First-principles data

RhPd3Zn4 [#123] was studied in r2SCAN, where its volume of the unit cell equals 109.6 Å³ and its number of atoms in the cell equals 8.
Within revPBE, Sr2HfGeO6 [#225] is found to have a volume of the unit cell (Z = 4) of 515.7 Å³.
Cs2KNaS2 [Ibam] was studied in r2SCAN+rVV10, where its volume of the unit cell (24 atoms) equals 775.0 Å³.
Na [P63/mmc] was studied in PBE+D4, where its volume of the unit cell (2 atoms) equals 74.52 Å³.